First-principles data

r2SCAN linear response, Monte Carlo gives Ni2PdSe3 (space group P63/mcm) an antiferromagnetic ordering temperature T_N from linear-response exchange parameters of 402 K. r2SCAN linear response, Monte Carlo gives NiTeO₄ (space group #14) an antiferromagnetic ordering temperature T_N from linear-response exchange parameters of 88 K. r2SCAN linear response, Monte Carlo gives KFePdF₆ (space group #62) an antiferromagnetic ordering temperature T_N from linear-response exchange parameters of 603 K. r2SCAN linear response, Monte Carlo gives VCl₂ (space group #51) an antiferromagnetic ordering temperature T_N from linear-response exchange parameters of 277 K. When VCl2 (P-3m1) is measured, the Néel temperature is 35 K. r2SCAN+U linear response, Monte Carlo predicts that K₅Co₂Fe₃O₁₀ (space group #122) (transition: Néel) has an antiferromagnetic ordering temperature T_N from linear-response exchange parameters of 717 K. r2SCAN linear response, Monte Carlo predicts that CsFeTe₂ (space group #119) has an antiferromagnetic ordering temperature T_N from linear-response exchange parameters of 428 K. r2SCAN linear response, Monte Carlo gives BaCo₃O₆ (space group #176) (transition: Néel) an antiferromagnetic ordering temperature T_N from linear-response exchange parameters of 58 K. r2SCAN linear response, Monte Carlo gives Ba₃Re₂O₇ (space group #139) an antiferromagnetic ordering temperature T_N from linear-response exchange parameters of 789 K.